First-principles data

Q: What does r²SCAN+rVV10 give for KScSe2 (P-3m1)?
A: The conventional cell volume is 103.9 Å³, the number of formula units Z is 1 and the volume per atom is 25.97 Å³.

Task: estimate the MACE-MPA-0+D3(BJ) (machine-learned potential) result for SnGeSi2O8 (P3m1).
Answer: unit-cell volume 246.5 Å³ and number of atoms in the cell 12

Q: What does r2SCAN meta-GGA give for Cs2MgPbSeS3 (Cm)?
A: The volume of the conventional unit cell is 506.5 Å³ and the number of formula units Z is 2.

Task: estimate the r2SCAN meta-GGA result for NiIr3Ge2Si2 (Fmm2).
Answer: cell volume V (Z = 4) 440.7 Å³ and volume per atom 13.77 Å³

Q: What does PET-OMAD-S (machine-learned potential) give for Sr2CaSbCl3 (P4/mmm)?
A: The volume of the conventional unit cell (7 atoms) is 228.5 Å³.

Task: estimate the DFT-LDA result for YTe (P63/mmc).
Answer: unit cell volume (4 atoms) 110.9 Å³

Task: estimate the rev-vdW-DF2 result for TiCl2 (Cm) (remark: doubtful: it relaxed to a cell whose proportions differ from the given one's by over 8%).
Answer: unit cell volume 113.3 Å³ and number of formula units Z 2

Task: estimate the GGA-PBEsol result for ScHfMn4 (P4/mmm).
Answer: unit cell volume 81.71 Å³ and number of atoms in the cell 6